Crystal, Space group, Functional, P-wave velocity [km/s], Shear-wave speed [km/s], Debye temperature θ_D [K]
NdAlGe, I41md, BEEF-vdW, 4.97, 2.98, 346